Simulation summary

With r2SCAN meta-GGA, we obtain for V5W2Mo4 (C2/m) an energy above hull (E<sub>hull</sub>) of 27 meV atom⁻¹, an E<sub>coh</sub> of 5.71 eV atom⁻¹, a total DOS at the Fermi energy of 0.70 per eV per atom, a bare Sommerfeld coefficient of 18.3 mJ/(mol K²), a density ρ of 10.43 g cm⁻³ and a heat of formation with spin-orbit effects included of -0.089 eV atom⁻¹. With r2SCAN meta-GGA, we obtain for intermetallic La<sub>2</sub>NiSn<sub>3</sub> (Cm) an energy above hull (E<sub>hull</sub>) of 107 meV atom⁻¹, an E<sub>coh</sub> of 4.38 eV atom⁻¹, a total DOS at the Fermi energy of 0.43 per eV per atom, a bare Sommerfeld coefficient of 6.06 mJ/(mol K²), a density ρ of 7.41 g cm⁻³ and a heat of formation with spin-orbit effects included of -0.667 eV atom⁻¹. Calculations on ordered Sr<sub>0.25</sub>Ca<sub>0.75</sub>Sn<sub>3</sub> (P4/mmm) with r2SCAN meta-GGA yield an energy above hull (E<sub>hull</sub>) of 61 meV atom⁻¹, an E<sub>coh</sub> of 3.31 eV atom⁻¹, a total DOS at the Fermi energy of 0.25 per eV per atom, a bare Sommerfeld coefficient of 2.40 mJ/(mol K²), a density ρ of 6.26 g cm⁻³ and a heat of formation with spin-orbit effects included of -0.360 eV atom⁻¹. Calculations on intermetallic Ag<sub>6</sub>ZnGa (P-1) with r2SCAN meta-GGA yield an energy above hull (E<sub>hull</sub>) of 83 meV atom⁻¹, an E<sub>coh</sub> of 2.63 eV atom⁻¹, a total DOS at the Fermi energy of 0.37 per eV per atom, a bare Sommerfeld coefficient of 6.88 mJ/(mol K²) and a density ρ of 9.21 g cm⁻³. Experiment gives LaSb (Fm-3m) a cohesive energy of 913 kJ/mol, or 4.73 eV per atom (heats of formation). Experiment gives LaSb (NaCl type, Fm-3m) a Sommerfeld coefficient of 0.8 mJ/(mol K²) and a formation enthalpy of -70.8 kcal/mol. Calculations on LaSb (lanthanum antimonide) (P4/mmm) with r²SCAN+rVV10 yield an energy above hull (E<sub>hull</sub>) of 285 meV atom⁻¹, an E<sub>coh</sub> of 4.75 eV atom⁻¹, a total DOS at the Fermi energy of 0.34 per eV per atom, a bare Sommerfeld coefficient of 1.58 mJ/(mol K²), a density ρ of 7.22 g cm⁻³ and a heat of formation with spin-orbit effects included of -1.236 eV atom⁻¹. With r2SCAN meta-GGA, we obtain for intermetallic Pd<sub>8</sub>Al<sub>2</sub>Sn (C2/m) an energy above hull (E<sub>hull</sub>) of 34 meV atom⁻¹, an E<sub>coh</sub> of 4.54 eV atom⁻¹, a total DOS at the Fermi energy of 0.38 per eV per atom, a bare Sommerfeld coefficient of 9.9 mJ/(mol K²), a density ρ of 10.2 g cm⁻³ and a heat of formation with spin-orbit effects included of -0.608 eV atom⁻¹. With r2SCAN meta-GGA, we obtain for MgPdAl (Pbcm) an energy above hull (E<sub>hull</sub>) of 40 meV atom⁻¹, an E<sub>coh</sub> of 3.76 eV atom⁻¹, a total DOS at the Fermi energy of 0.25 per eV per atom, a bare Sommerfeld coefficient of 1.80 mJ/(mol K²) and a density ρ of 5.10 g cm⁻³. Calculations on intermetallic CaPtBi (P6<sub>3</sub>mc) with r2SCAN meta-GGA yield an energy above hull (E<sub>hull</sub>) of 58 meV atom⁻¹, an E<sub>coh</sub> of 4.16 eV atom⁻¹, a total DOS at the Fermi energy of 0.71 per eV per atom, a bare Sommerfeld coefficient of 5.04 mJ/(mol K²), a density ρ of 10.25 g cm⁻³ and a heat of formation with spin-orbit effects included of -0.749 eV atom⁻¹. Calculations on Ni2AgAl3 (P4/mmm) with r2SCAN meta-GGA yield an energy above hull (E<sub>hull</sub>) of 73 meV atom⁻¹, an E<sub>coh</sub> of 4.29 eV atom⁻¹, a total DOS at the Fermi energy of 0.30 per eV per atom, a bare Sommerfeld coefficient of 4.32 mJ/(mol K²) and a density ρ of 6.42 g cm⁻³. Calculations on CsYbS<sub>2</sub> (cesium ytterbium sulfide) (P6<sub>3</sub>/mmc) with r²SCAN+rVV10 yield an energy above hull (E<sub>hull</sub>) of 0.0 meV atom⁻¹, an E<sub>coh</sub> of 4.23 eV atom⁻¹, a total DOS at the Fermi energy of 0.42 per eV per atom, a bare Sommerfeld coefficient of 3.96 mJ/(mol K²), a density ρ of 5.51 g cm⁻³ and a heat of formation with spin-orbit effects included of -1.961 eV atom⁻¹. With r²SCAN+rVV10, we obtain for MnPtSe4 (C2/m) an energy above hull (E<sub>hull</sub>) of 26 meV atom⁻¹, an E<sub>coh</sub> of 3.94 eV atom⁻¹, a total DOS at the Fermi energy of 0.13 per eV per atom, a bare Sommerfeld coefficient of 1.80 mJ/(mol K²), a density ρ of 7.37 g cm⁻³ and a heat of formation with spin-orbit effects included of -0.533 eV atom⁻¹. Calculations on intermetallic Ag<sub>6</sub>ZnGa<sub>8</sub> (R-3) with r2SCAN meta-GGA yield an energy above hull (E<sub>hull</sub>) of 104 meV atom⁻¹, an E<sub>coh</sub> of 2.67 eV atom⁻¹, a total DOS at the Fermi energy of 0.26 per eV per atom, a bare Sommerfeld coefficient of 9.3 mJ/(mol K²) and a density ρ of 7.72 g cm⁻³. Calculations on intermetallic YMnAl<sub>3</sub> (Pnma) with r2SCAN meta-GGA yield an energy above hull (E<sub>hull</sub>) of 114 meV atom⁻¹, an E<sub>coh</sub> of 3.99 eV atom⁻¹, a total DOS at the Fermi energy of 0.44 per eV per atom, a bare Sommerfeld coefficient of 5.20 mJ/(mol K²) and a density ρ of 3.99 g cm⁻³. Calculations on BaZn2Ga6 (P4/mmm) with r2SCAN meta-GGA yield an energy above hull (E<sub>hull</sub>) of 108 meV atom⁻¹, an E<sub>coh</sub> of 2.63 eV atom⁻¹, a total DOS at the Fermi energy of 0.30 per eV per atom, a bare Sommerfeld coefficient of 6.30 mJ/(mol K²) and a density ρ of 6.28 g cm⁻³. Calculations on ordered Hf<sub>0.375</sub>Zr<sub>0.5</sub>Ti<sub>0.125</sub> (Pmm2) with r2SCAN meta-GGA yield an energy above hull (E<sub>hull</sub>) of 92 meV atom⁻¹, an E<sub>coh</sub> of 5.75 eV atom⁻¹, a total DOS at the Fermi energy of 1.08 per eV per atom, a bare Sommerfeld coefficient of 2.54 mJ/(mol K²), a density ρ of 8.84 g cm⁻³ and a heat of formation with spin-orbit effects included of 0.065 eV atom⁻¹. With r2SCAN meta-GGA, we obtain for Sc6Sn2Si (P-62m) an energy above hull (E<sub>hull</sub>) of 5 meV atom⁻¹, an E<sub>coh</sub> of 4.61 eV atom⁻¹, a total DOS at the Fermi energy of 0.45 per eV per atom, a bare Sommerfeld coefficient of 9.54 mJ/(mol K²), a density ρ of 4.36 g cm⁻³ and a heat of formation with spin-orbit effects included of -0.684 eV atom⁻¹. With r2SCAN meta-GGA, we obtain for LaFeBC (P4/nmm) an energy above hull (E<sub>hull</sub>) of 180 meV atom⁻¹, an E<sub>coh</sub> of 5.79 eV atom⁻¹, a total DOS at the Fermi energy of 0.31 per eV per atom, a bare Sommerfeld coefficient of 2.92 mJ/(mol K²) and a density ρ of 6.19 g cm⁻³. Calculations on intermetallic Y<sub>5</sub>Pd<sub>2</sub>Sn (I4/mcm) with r2SCAN meta-GGA yield an energy above hull (E<sub>hull</sub>) of 17 meV atom⁻¹, an E<sub>coh</sub> of 4.75 eV atom⁻¹, a total DOS at the Fermi energy of 0.90 per eV per atom, a bare Sommerfeld coefficient of 16.96 mJ/(mol K²), a density ρ of 6.22 g cm⁻³ and a heat of formation with spin-orbit effects included of -0.739 eV atom⁻¹. With r2SCAN meta-GGA, we obtain for intermetallic WRu<sub>2</sub>Ir (Amm2) an energy above hull (E<sub>hull</sub>) of 15 meV atom⁻¹, an E<sub>coh</sub> of 7.15 eV atom⁻¹, a total DOS at the Fermi energy of 0.63 per eV per atom, a bare Sommerfeld coefficient of 5.96 mJ/(mol K²), a density ρ of 16.96 g cm⁻³ and a heat of formation with spin-orbit effects included of -0.222 eV atom⁻¹. Calculations on AuCu<sub>2</sub>SiS<sub>4</sub> (I-42m) with r2SCAN meta-GGA yield an energy above hull (E<sub>hull</sub>) of 67 meV atom⁻¹, an E<sub>coh</sub> of 3.87 eV atom⁻¹, a total DOS at the Fermi energy of 0.77 per eV per atom, a bare Sommerfeld coefficient of 14.56 mJ/(mol K²), a density ρ of 5.38 g cm⁻³ and a heat of formation with spin-orbit effects included of -0.410 eV atom⁻¹. With r2SCAN meta-GGA, we obtain for intermetallic MgMnAu<sub>2</sub> (P4/mmm) an energy above hull (E<sub>hull</sub>) of 0.0 meV atom⁻¹, an E<sub>coh</sub> of 3.43 eV atom⁻¹, a total DOS at the Fermi energy of 0.29 per eV per atom, a bare Sommerfeld coefficient of 2.76 mJ/(mol K²), a density ρ of 11.65 g cm⁻³ and a heat of formation with spin-orbit effects included of -0.496 eV atom⁻¹. Experimentally, ZrSi (B27 orthorhombic, Pnma) has a density of 5.56 g/cm³. With r2SCAN meta-GGA, we obtain for β-ZrSi (Cmcm) an energy above hull (E<sub>hull</sub>) of 0.0 meV atom⁻¹, an E<sub>coh</sub> of 6.16 eV atom⁻¹, a total DOS at the Fermi energy of 0.24 per eV per atom, a bare Sommerfeld coefficient of 1.14 mJ/(mol K²) and a density ρ of 5.62 g cm⁻³. With r2SCAN meta-GGA, we obtain for RuIr<sub>3</sub>Cu<sub>2</sub>B<sub>3</sub> (ruthenium iridium copper boride) (Amm2) an energy above hull (E<sub>hull</sub>) of 19 meV atom⁻¹, an E<sub>coh</sub> of 6.21 eV atom⁻¹, a total DOS at the Fermi energy of 0.43 per eV per atom, a bare Sommerfeld coefficient of 9.00 mJ/(mol K²), a density ρ of 13.85 g cm⁻³ and a heat of formation with spin-orbit effects included of -0.196 eV atom⁻¹. With r2SCAN meta-GGA, we obtain for Ca4InAl (C2/c) an energy above hull (E<sub>hull</sub>) of 62 meV atom⁻¹, an E<sub>coh</sub> of 2.68 eV atom⁻¹, a total DOS at the Fermi energy of 0.42 per eV per atom, a bare Sommerfeld coefficient of 5.88 mJ/(mol K²) and a density ρ of 2.59 g cm⁻³.